According to r²SCAN, Ba2NiSe (space group Cmcm) has a unit cell volume (16 atoms) of 554.7 Å³.

According to PBE+U, EuPt2Ge (space group Pnma) has a unit cell volume (16 atoms) of 318.9 Å³ and a volume per atom of 19.93 Å³.